## AgTaF6 (P-31c)
r²SCAN results
bulk over shear modulus: 2.05
longitudinal sound speed: 1.79 km/s
transverse sound speed: 0.97 km/s
mean sound speed: 1.08 km/s
Debye temperature: 127 K
minimum lattice thermal conductivity: 0.32 W/(m K)

## moganite-type AlPO4 (P2/c)
r²SCAN results
static dielectric constant: 4.5
measured: AlPO4 (phase not stated): static permittivity = 3 (microwave dielectric ceramic)

## cubic TiSrO3 (#221), gadolinium substitutional on titanium, Gd doping level: 7.14%
HSE06 results
net spin moment of the cell: 6 μB
largest spin moment on one atom: 6.789 μB

## Y4GeAsSe2 (#10)
r²SCAN results
shear modulus: 52.0 GPa
Young's modulus: 127 GPa
Poisson ratio: 0.22
density: 5.55 g/cm³
hydrostatic bulk modulus: 76.6 GPa
universal anisotropy index: 0.50

## AgScBaS2Se (#63)
rMS-RPBEl results
formation energy: -1.46 eV per atom

## SnHPO3 (#9)
r²SCAN+rVV10 and r²SCAN results
electron Frohlich coupling: 5.25
electron polaron binding: 251 meV
hole Frohlich coupling: 4.39
hole polaron binding: 212 meV
mean longitudinal polar phonon: 44 meV

## SnBe2SiP4 (#82)
HSE06 results
calculated band gap: 1.63 eV

## CuPtO4 (copper platinum oxide) (#109)
r²SCAN results
formation energy: -0.52 eV per atom

## Sr2IrZn2 intermetallic (#12)
r²SCAN results
reflectance (450 nm): 48 %
reflectance (550 nm): 48 %
reflectance (633 nm): 48 %
reflectance (650 nm): 48 %

## H4NI (P4/nmm), sheet, 1 layer
BEEF-vdW results
cleavage energy: 0.22 J/m²

## LiCoPtS4 (lithium cobalt platinum sulfide) (#74)
r²SCAN + spin-orbit coupling results
r2SCAN gap with the coupling: 1.11 eV

## Y2BiSb (yttrium bismuth antimonide) (#141)
r²SCAN+rVV10 results
plasma frequency: 2.08 eV
rms Fermi velocity: 6.68 ×10⁵ m/s
resistivity times mean free path: 78.3 ×10⁻¹⁶ Ω m²
lowest plasma frequency: 2.03 eV
highest plasma frequency: 2.18 eV
resistivity times mean free path along best axis: 71.9 ×10⁻¹⁶ Ω m²

## Cs3RbPb4Br12 (cesium rubidium lead bromide) (#6)
r²SCAN results
volume: 37.9 Å³ per atom

## GaPO3S (#1)
r²SCAN results
elastic constant (C24): -4.3 GPa
elastic constant (C25): 0.3 GPa
elastic constant (C26): 1.2 GPa
elastic constant (C34): 10.4 GPa
elastic constant (C35): 2.8 GPa
elastic constant (C36): 3.1 GPa

## CaAu2F8 (I422)
r²SCAN results
largest shear thickness coupling k2: 0.0 %
largest clamped film e31f: 0.01 C/m²
largest harvesting figure: 0 GPa

## Pt2CuAl (P4/mmm), Ge substituting for Pt, 1 in 16
HSE06 results
density of states within about 0.4 eV of the Fermi level: 0.215 states/eV per atom

## AsSBr (#14), T = 600 K
r²SCAN+rVV10 results
lattice thermal conductivity: 0.52 W/(m K)
isotopically pure lattice thermal conductivity: 0.52 W/(m K)
lattice thermal conductivity in 100 nm grains: 0.48 W/(m K)
lattice thermal diffusivity: 0.33 mm²/s
isochoric heat capacity: 1.56 MJ/(m³ K)
heat capacity weighted anharmonic linewidth percent of frequency: 4.8

## Sr2PtSi2 (C2/m)
r²SCAN results
elastic constant (C44): 23.1 GPa
elastic constant (C55): 33.2 GPa
elastic constant (C66): 24.2 GPa
elastic constant (C15): 1.6 GPa
elastic constant (C25): 8.1 GPa
elastic constant (C35): -3.9 GPa

## CaLiP3O9 (#2)
r²SCAN results
shear modulus: 33.2 GPa
Young's modulus: 83.0 GPa
Poisson ratio: 0.25
density: 2.84 g/cm³
hydrostatic bulk modulus: 49.9 GPa
universal anisotropy index: 1.4

## BeInGaSe4 (beryllium indium gallium selenide) (#82)
DD-r²SCANH with spin-orbit coupling results
excess of the least direct gap over the band gap by DD-r2SCANH: 0.00 eV

## Ca2CuPtN (calcium copper platinum nitride) (#123)
HSE06 results
lowest optical phonon at the zone centre (negative if imaginary): 34.03 cm⁻¹

## Gd2GeI2 (#164), T = 300 K
r²SCAN+rVV10 results
median speed (heat carriers along the worst direction): 0.96 km/s
median lifetime (heat carriers along the worst direction): 75 ps

## Ni3P2 (nickel phosphide) (#12), (0 0 1) facet, NiP termination above Ni
r²SCAN results
tensile surface stress averaged over directions: 1.5 N/m

## Li3GdI2Br4 (C2)
r²SCAN+rVV10 results
formation energy: -1.73 eV per atom

## CaY3Fe intermetallic (#221)
r²SCAN + spin-orbit coupling results
orbital moments (spins along a, Y): -0.003 μB
orbital moments (spins along a, Fe): 0.037 μB

## TiTa5Mn6 (Cmmm)
r²SCAN results
colour CIELAB (L*): 82
colour CIELAB (a*): -1
colour CIELAB (b*): -1
colour CIELAB (C*): 2

## Y2Zn7Al intermetallic (#115)
r²SCAN results
resistivity times mean free path along worst axis: 14.4 ×10⁻¹⁶ Ω m²

## AlVO3 (aluminum vanadium oxide) (#148), (11-23) facet
r²SCAN results
surface energy: 1.77 J/m²

## CoGaF5 (cobalt gallium fluoride) (#15)
r²SCAN+U results
Neel temperature: 2.8 K
mean field temperature: 7.5 K
Curie Weiss temperature: -11 K
magnon bandwidth: 1.5 meV
fastest magnon speed: 0.78 km/s
slowest magnon speed: 0.14 km/s

## Hg4Cd2Se3S3 (#1)
r²SCAN results
mean distance from S to its 4 nearest neighbours: 2.572 Å

## W2MoSe6 (tungsten molybdenum selenide) (#156)
r²SCAN+rVV10 results
electron effective mass: 0.73 electron masses

## BaSr4S5 (barium strontium sulfide) (#71), electrons as charge carriers
HSE06 + spin-orbit coupling results
Seebeck coefficient at 300 K (doping 1e+18 per cm³): -497 μV/K
Seebeck coefficient at 300 K (doping 1e+19 per cm³): -301 μV/K
Seebeck coefficient at 300 K (doping 1e+20 per cm³): -122 μV/K
Seebeck coefficient at 300 K (doping 1e+21 per cm³): -33 μV/K